{"compound": "Nb3Sn2Ta3(0001)", "space_group": "R32", "method": "r2SCAN meta-GGA", "work function Φ [eV]": 3.99}
{"compound": "AuIn2Sr(130)", "space_group": "Cmcm", "method": "r2SCAN meta-GGA", "work function Φ [eV]": 3.37}
{"compound": "NbS4Se2Sn2", "space_group": "C2/m", "system": "sheet, 2 layers", "method": "r2SCAN meta-GGA", "work function Φ [eV]": 5.66}
{"compound": "GaMgNiRu(110)", "space_group": "F-43m", "system": "6.3 Å film", "method": "DFT (PBEsol)", "work function Φ [eV]": 4.41}
{"compound": "Al2GeHf(001)", "space_group": "I4/mmm", "system": "outermost layer 2 Al, subsurface HfGe", "method": "r2SCAN meta-GGA", "work function Φ [eV]": 4.40}
{"compound": "HfInIr2(213)", "space_group": "I4/mmm", "method": "r2SCAN meta-GGA", "work function Φ [eV]": 4.37}
{"compound": "Hf2AlN MAX phase", "space_group": "P63/mmc", "system": "(10-11) surface", "method": "DFT (PBEsol)", "work function Φ [eV]": 4.02}
{"compound": "TiCrAs", "space_group": "P-62m", "system": "(11-21) surface, ending in CrAs over Ti", "method": "r2SCAN meta-GGA", "work function Φ [eV]": 4.19}
{"compound": "Ge3Ti2(110)", "space_group": "Cmce", "method": "r2SCAN meta-GGA", "work function Φ [eV]": 4.50}
{"compound": "BaPdSi3(110)", "space_group": "I4mm", "method": "r2SCAN meta-GGA", "work function Φ [eV]": 3.44}
{"compound": "TiRu5Si4", "space_group": "P4/mmm", "system": "(101) surface, 8.6 Å film", "method": "HISS", "work function Φ [eV]": 4.09}
{"compound": "CrTe6Ti3(001)", "space_group": "C2/m", "method": "r2SCAN meta-GGA", "work function Φ [eV]": 4.06}
{"compound": "RhSnZr(0001)", "space_group": "P-62c", "system": "outermost layer Rh, subsurface 3 Sn", "method": "r2SCAN meta-GGA", "work function Φ [eV]": 4.60}
{"compound": "Ti4N5", "space_group": "C2/m", "system": "(101) surface", "method": "r2SCAN meta-GGA", "work function Φ [eV]": 3.84}
{"compound": "CuMgNiSc(110)", "space_group": "F-43m", "system": "6.6 Å film", "method": "HSEsol", "work function Φ [eV]": 3.65}
{"compound": "SrZn5(11-20)", "space_group": "P6/mmm", "method": "r2SCAN meta-GGA", "work function Φ [eV]": 3.67}